| Compound | Symmetry | Theory | Elastic constant (C44) [GPa] | Elastic constant (C55) [GPa] | Elastic constant (C66) [GPa] |
|---|---|---|---|---|---|
| ScAg₂Sn | Pmmn, orthorhombic | r2SCAN | 22.7 | 32.2 | 37.8 |